Simulation summary

TiSn3S8 (R-3m)
functional: GGA-PBEsol
unit-cell volume (hexagonal axes): 799.9 Å³
number of atoms in the cell: 36